## tetragonal Pd2TmSi2 in I4/mmm
MACE-MPA-0 (machine-learned potential) results
volume of the conventional unit cell: 168.8 Å³
number of atoms in the cell: 10

## orthorhombic NbAgO3 in Pbcm
DFT-PBEsol results
volume of the conventional unit cell: 480.4 Å³
number of formula units Z: 8

## rhombohedral Ga4NAs2Bi in R3m
DFT-PBEsol results
volume of the conventional unit cell (hexagonal axes): 521.3 Å³
number of atoms in the cell: 24

## Pb3SnO6 in R-3
DFT (LDA) results
volume of the conventional unit cell (hexagonal axes): 414.1 Å³
number of atoms in the cell: 30

## orthorhombic VGa2CuN4 in Pmn2_1
DFT-r2SCAN results
volume of the conventional unit cell: 179.8 Å³
number of formula units Z: 2

## tetragonal AlGa2P3 in I-4m2
GFN1-xTB (tight binding) results
volume of the conventional unit cell: 265.2 Å³
number of formula units Z: 2
volume per atom: 22.10 Å³

## rhombohedral Pd3Se2 in R32
r2SCAN+rVV10 results
volume of the conventional unit cell (hexagonal axes, Z = 3): 279.0 Å³
volume per atom: 18.60 Å³

## monoclinic Cu3S2Cl2 in P2/m
DFT-r2SCAN results
volume of the conventional unit cell: 127.0 Å³
number of formula units Z: 1
volume per atom: 18.15 Å³

## rhombohedral ZnCdC2S6 in R-3
PET-OMat-S (machine-learned potential) results
volume of the conventional unit cell (hexagonal axes): 577.0 Å³
number of formula units Z: 3
volume per atom: 19.23 Å³

## tetragonal ZrOTe in P4/nmm
r2SCAN+rVV10 results
volume of the conventional unit cell: 119.5 Å³
number of formula units Z: 2
volume per atom: 19.91 Å³

## post-perovskite MgGeO3 in Cmcm
DFT-r2SCAN results
volume of the conventional unit cell: 181.8 Å³
number of atoms in the cell: 20

## monoclinic Al3GaAs2PSb in Cm
GFN1-xTB (tight binding) results
volume of the conventional unit cell: 366.6 Å³
number of formula units Z: 2

## ZrMo2NbN4 in Cmmm
DFT-PBE results
volume of the conventional unit cell (16 atoms): 174.6 Å³

## tetragonal Sn2Hf2SeS in P4mm
N12 results
volume of the conventional unit cell (6 atoms): 120.5 Å³

## wurtzite CdTe in P63mc
DFT (LDA) results
volume of the conventional unit cell (4 atoms): 130.3 Å³
volume per atom: 32.56 Å³

## In2NAs in P3m1
DFT-PBE results
volume of the conventional unit cell (Z = 3): 266.0 Å³

## cubic MoNb in Pm-3m
DFT-r2SCAN results
volume of the conventional unit cell (2 atoms): 33.41 Å³

## Th2Si in I4/mcm
DFT-r2SCAN results
volume of the conventional unit cell (12 atoms): 327.1 Å³
volume per atom: 27.26 Å³

## monoclinic NiIrRu2 in P2/m
PET-OMat-S (machine-learned potential) results
volume of the conventional unit cell: 53.45 Å³
number of formula units Z: 1
volume per atom: 13.36 Å³

## matlockite-type LaOCl
vdW-DF2 results
volume of the conventional unit cell (Z = 2): 125.9 Å³

## tetragonal MnCoTe2 in P-4m2
r2SCAN+rVV10 results
volume of the conventional unit cell: 101.5 Å³
number of formula units Z: 1

## rhombohedral Ni2Cu3Pd2 in R3m
DFT-r2SCAN results
volume of the conventional unit cell (hexagonal axes): 260.1 Å³
number of formula units Z: 3
volume per atom: 12.39 Å³

## tetragonal AgMnY2C in P4/mmm
DFT-r2SCAN results
volume of the conventional unit cell (Z = 1): 97.00 Å³
volume per atom: 19.40 Å³

## rhombohedral SnZrTiSe6 in R3
BEEF-vdW results
volume of the conventional unit cell (hexagonal axes): 747.3 Å³
number of formula units Z: 3

## monoclinic SnGe2Te3 in C2/m
DFT-PBE results
volume of the conventional unit cell: 697.0 Å³
number of atoms in the cell: 24

## orthorhombic Cr5Sr9O18 in Cmc2_1
r2SCAN+U results
volume of the conventional unit cell (Z = 4): 1756 Å³

## Cd2ZnS3 in P3m1
MACE-MPA-0 (machine-learned potential) results
volume of the conventional unit cell (Z = 1): 145.2 Å³

## Pt10SiGe in P-1
DFT-HSE06 results
remark: doubtful: the cells may differ in a second way, such as a distortion that only some of them made, so their differences needn't come from the stated change
volume of the conventional unit cell: 182.8 Å³
number of formula units Z: 1
volume per atom: 15.23 Å³

## rhombohedral IrBa4S6 in R-3c
DFT-PBEsol results
volume of the conventional unit cell (hexagonal axes, Z = 6): 1708 Å³
volume per atom: 25.87 Å³

## triclinic Ru8Al7NiO32 in P-1
DFT-r2SCAN results
volume of the conventional unit cell (48 atoms): 470.4 Å³

## Sc2InS in R-3m
PET-MAD-S 1.6 (machine-learned potential) results
volume of the conventional unit cell (hexagonal axes): 250.6 Å³
number of atoms in the cell: 12

## rhombohedral Sn5Ge4C in R3m
GFN1-xTB (tight binding) results
volume of the conventional unit cell (hexagonal axes): 746.0 Å³
number of formula units Z: 3
volume per atom: 24.87 Å³